DFT results

Calculations on the Te–vacancy complex (TeAs–VAs) in zinc-blende GaAs with HSE06 (remark: the host may rearrange around Te_As–v_As(0); Te_As–v_As can rearrange into a lower defect) yield a net spin magnetic moment ms at defect charge 0 of 0 μB.
Calculations on electrons in the conduction band of monoclinic FeGeSe [P2₁/c] with r²SCAN+SOC (remark: The undoped crystal's own electrons and holes change the coefficient by 10 μV/K or more up to 10¹⁹ per cm³ at 600 K and up to 10²⁰ at 900 K, and the second set's often at heavier doping and lower temperature too. Those values hang on the gap, and on giving electrons and holes the same relaxation time. r2SCAN usually makes a gap too narrow) yield a thermopower at 600 K for a doping level of 1e+18 cm⁻³ of -233 μV/K, a thermopower at 600 K for a doping level of 1e+19 cm⁻³ of -385 μV/K, a thermopower at 600 K for a doping level of 1e+20 cm⁻³ of -316 μV/K and a thermopower at 600 K for a doping level of 1e+21 cm⁻³ of -136 μV/K.
Calculations on monoclinic KUI₆ [C2/m] with r²SCAN+rVV10 yield an energy above the ground-state hull of 20 meV per atom, a cohesive energy of the solid of 3.05 eV atom⁻¹, a density of 4.69 g/cm3 and a ΔEf with SOC of -1.108 eV atom⁻¹.
With r2SCAN, we obtain for Sb substituting for Sn in In2SnTeO8 [Cmmm] (1 in 4) (remark: doubtful) a substitutional energy of 1.27 eV.
Calculations on La2Ir3PdAs4 [P-4m2] with r2SCAN yield a principal EFG component Vzz at the La site of 2.25 ×10²¹ V/m², a ηQ(La) of 0.01, a magnitude of e²qQ/h at the La site of 11.2 MHz and a highest-frequency La NQR line of 2.40 MHz.
Calculations on tetragonal Sr₂Rh₃IrSn₄ [P4̄m2] with r2SCAN yield a NN Ir–Sn separation of 2.64 Å, a NN Rh–Sn separation of 2.64 Å and a NN Sr–Sn separation of 3.44 Å.
Calculations on hexagonal Ti₂PtCuAl₂ [P6̄m2] (-1.6% strain applied along the [11̄00] axis) with EAM (force field) yield a total energy per atom referenced to zero strain of 0.912 meV per atom and a stress along the uniaxial loading direction (positive for tension) of -1.185 GPa.
With HSE06+BSE, we obtain for orthorhombic MgNiO₂ [Pmmm] (-1.5% strain applied along the [001] axis) an exciton binding energy (lowest direct state) of 3.462 eV.
With r2SCAN, we obtain for tetragonal CaCu₂SnS₄ [I4̄2m] a Fröhlich polaron constant α of conduction electrons of 0.388, an electron polaron binding energy Ep of 14 meV, a polaron mass for electrons of 0.26 m₀ and a mean energy of the longitudinal polar phonons of 35 meV.
With r2SCAN, we obtain for CaPd6Al4 [P-6m2] a plasma frequency ωp of 3.99 eV, a Fermi velocity vF (rms) of 5.94 ×10⁵ m/s, a ρλ of 19.9 ×10⁻¹⁶ Ω m², a minimum plasma energy ħω_p of 3.93 eV, a largest principal plasma frequency of 4.02 eV and a ρλ along the most favorable axis of 18.0 ×10⁻¹⁶ Ω m².
With HSE06, we obtain for tetragonal CaZnO₂ [P4/mmm] a C44 of 18.64 GPa, a Voigt-Reuss-Hill Poisson ratio ν_VRH of 0.313, an aggregate compressional wave velocity VP of 6.415 km/s, a S-wave velocity of the polycrystalline material of 3.349 km/s and an elastic Debye temperature θD of 482.4 K.
With r2SCAN, we obtain for Ti2NbMo5 [I4/mmm] a second-order elastic constant C11 of 332 GPa, a second-order elastic constant C12 of 151 GPa, a second-order elastic constant C13 of 158 GPa, a second-order elastic constant C33 of 332 GPa, a second-order elastic constant C44 of 29.5 GPa and a second-order elastic constant C66 of 33.0 GPa.
Calculations on cubic TlBa₂SbO₆ [Fm3̄m] with r2SCAN yield an enthalpy of formation of -2.11 eV atom⁻¹.
With r²SCAN+U, we obtain for CuGa2O(SeO3)3 [Pmna] an energy above the ground-state hull of 10 meV per atom and a density of 4.73 g/cm3.
Calculations on a H interstitial defect (Hᵢ) in orthorhombic Mn₉Fe₁₁Ge₁₂ [Amm2] with r2SCAN yield an E_bind (single H interstitial) of -0.09 eV, a ΔV on adding one H atom of 0.0 Å³, a change in total magnetization of the cell upon insertion of one H atom of -0.59 μB and a decrease in total magnetic moment on adding one H atom of 0.59 μB.
Calculations on trigonal Ba₃Al₃Ge₂SbO₁₄ [P321] with DD-r²SCANH+SOC yield a calculated E_gap of 7.23 eV.
With r²SCAN+SOC, we obtain for mobile holes (h⁺) in trigonal BaTiV₂O₈ [P3̄m1] a largest ratio of power factor to scattering time at 300 K of 8.1 ×10¹⁰ W/(m K² s), a largest ratio of power factor to scattering time at 600 K of 18 ×10¹⁰ W/(m K² s) and a largest ratio of power factor to scattering time at 900 K of 29 ×10¹⁰ W/(m K² s).
With r²SCAN with HSE06 band edges, we obtain for vanadium replacing Cu in monoclinic ordered CuAlTe₀.₅S₁.₅ [C2] a trap level Et − Ev (2+/+) of 0.22 eV, a trap depth Ec − Et (2+/+) of 2.16 eV, a trap level Et − Ev (+/0) of 1.69 eV, a trap depth Ec − Et (+/0) of 0.69 eV, a trap level Et − Ev (0/-) of 2.14 eV and a trap depth Ec − Et (0/-) of 0.24 eV.
Calculations on tetragonal YMg₂CBi [P4/mmm] with r2SCAN yield a bulk modulus of 78 GPa.
With TM, we obtain for a (010) slab of monoclinic MgAuBiTe₃ [P2₁/m] (8.8 Å thick film) an E_vac − E_VBM of 5.20 eV.
Calculations on monoclinic C₃H₆N₁₀O₂ [Pc] with r²SCAN+rVV10 yield an electron eff. mass (6° off the (100) normal) of 13 m₀ and an effective mass mn* for electrons 6° away from the c axis of 19 m₀.
With AM05, we obtain for tetragonal V₂In [I4/mmm] (at the lattice parameters of V₂Al) a density of states N(E) averaged over approximately EF ± 0.2 eV of 0.729 states/eV per atom and an average band velocity magnitude at EF of 3.276 10⁵ m/s.
With SevenNet-0 (machine-learned potential), we obtain for Pb5Se4Te [C2/m] (+1.5% uniaxial strain along [001]) an atomic volume of 31.3 Å³ per atom.
Calculations on hexagonal Zr₂FeGa₃ [P6₃/mmc] with r2SCAN yield a net magnetic moment μ of 0.00 μB per atom.